Simulation summary

compound & symmetry & method & result \\
\hline
Zn2GeSiSb3As & P1 & DFT (r2SCAN) & volume of the conventional unit cell 211.0 Å³; number of formula units Z 1; volume per atom 26.37 Å³ \\
L12 FePd3 & Pm-3m & HSEsol & unit-cell volume 56.16 Å³; number of formula units Z 1 \\